r²SCAN run on orthorhombic NiIr₃Ga₃ [Cmmm, #65], Mössbauer signal from 193Ir nuclei finished: mean isomer shift δ with respect to metallic iridium = -0.77 mm/s
r²SCAN run on tetragonal ZrIr₅P [P4/mmm, #123], Mössbauer signal from 193Ir nuclei finished: mean isomer shift δ with respect to metallic iridium = 0.04 mm/s
r²SCAN run on orthorhombic CaIrIn₂ [Pnma, #62], Mössbauer signal from 193Ir nuclei finished: mean isomer shift δ with respect to metallic iridium = 0.12 mm/s
r²SCAN run on hexagonal LaIr₅ [P6/mmm, #191], Mössbauer signal from 193Ir nuclei finished: mean isomer shift δ with respect to metallic iridium = 0.80 mm/s
r²SCAN run on tetragonal Zr₂FeIr₃Si₄ [P4̄m2, #115], Mössbauer signal from 193Ir nuclei finished: mean isomer shift δ with respect to metallic iridium = 1.14 mm/s